crystal; space group; method; K [GPa]
Al2ZnSe2S2; C2; r²SCAN; 48.0
BeCdTe2; I-42d; r2SCAN+rVV10; 50.8
CoB; Cmcm; r²SCAN; 296
AlRuCe2; P6_3cm; r²SCAN; 52.4
In3PdBa4; Pmm2; r²SCAN; 23.7
AlCu2Y5; I4/mcm; r²SCAN; 57.0
MoTiSr2O6; P2_1/c; r2SCAN+U; 180
CaTi4Se8; R-3m; r²SCAN; 35.4
Ta2Bi4O11; P-1; r²SCAN; 79.0
MoCa3N4; Pmn2_1; r²SCAN; 81.8
AgTaO3; R3c; r²SCAN; 185
CaPO3; P21/c; r²SCAN; 29.7